{"compound": "praseodymium iridium silicide (PrIrSi)", "space_group": "P4/nmm, No. 129", "method": "r²SCAN", "volume of the unit cell (6 atoms) [Å³]": 123.0}